{"compound": "BaSr7Ga4Nb4O24", "space_group": "#81", "method": "PBE0", "volume of the conventional unit cell [Å³]": 492.4, "number of atoms in the cell": 40, "volume per atom [Å³]": 12.31}
{"compound": "BiAuO2", "space_group": "C2/c", "method": "HSE06 hybrid DFT", "volume of the conventional unit cell [Å³]": 326.2, "number of atoms in the cell": 16}
{"compound": "YTe", "space_group": "P-6m2", "method": "DFT (PBEsol)", "volume of the conventional unit cell [Å³]": 56.62, "number of atoms in the cell": 2, "volume per atom [Å³]": 28.31}
{"compound": "Ru2TaWO8", "space_group": "Imm2", "method": "r2SCAN meta-GGA", "volume of the conventional unit cell [Å³]": 264.7, "number of formula units Z": 2}